| formula | symmetry | theory | remark | result |
|---|---|---|---|---|
| CaHf2O5 | Cmcm | DFT (LDA) | - | unit cell volume (Z = 4) 445.1 Å³ |
| HfTa₂ | I4/mmm | DFT (r2SCAN) | - | volume of the unit cell (6 atoms) 116.8 Å³ |
| In₃Ni₄Sb₂Sn₃ | R3m | DFT (PBEsol) | - | unit cell volume (hexagonal axes, 36 atoms) 708.3 Å³; volume per atom 19.68 Å³ |
| Cu₂PtRh | Cmmm | hybrid DFT (HSE06) | - | volume of the conventional unit cell (Z = 2) 106.2 Å³ |
| Ba₂₄HoO₆₀Sc₂₃ | Pm | DFT (r2SCAN) | - | unit cell volume 1698 Å³; number of atoms in the cell 108; volume per atom 15.72 Å³ |
| AgRh₂Ru | P4/mmm | SCAN | - | unit cell volume 57.41 Å³; number of atoms in the cell 4; volume per atom 14.35 Å³ |
| bcc V | - | revTPSS | - | cell volume V (2 atoms) 26.20 Å³ |
| CrMoV₂ | Immm | hybrid DFT (HSE06) | - | conventional cell volume 104.1 Å³; number of formula units Z 2 |
| Mo2O3 | Ia-3 | r2SCAN+U | - | cell volume 994.4 Å³; number of formula units Z 16 |
| Pb₅SSe₄ | R3m | PET-OMat-S (machine-learned potential) | doubtful: it relaxed to a cell whose proportions differ from the given one's by over 8% | unit cell volume (hexagonal axes) 1160 Å³; number of formula units Z 3 |
| CsLu₇S₁₁ | Cmce | rVV10 | - | conventional cell volume (Z = 8) 3884 Å³ |
| Cl₅GaH₂ | P1 | HSE06+D3 | - | unit cell volume (8 atoms) 206.6 Å³ |
| AcBLi₂S₄ | I-42m | DFT (r2SCAN) | - | cell volume V 303.7 Å³; number of atoms in the cell 16 |
| Al₂BBiO₆ | C2 | DFT (PBEsol) | - | volume of the conventional unit cell 239.5 Å³; number of atoms in the cell 20 |
| Ga₂In₂PSb₃ | Fmm2 | PET-MAD-S 1.6 (machine-learned potential) | - | cell volume 939.6 Å³; number of formula units Z 4 |
| TiSn3S4Te4 | R3m | DFT (PBEsol) | - | cell volume (hexagonal axes) 979.7 Å³; number of atoms in the cell 36 |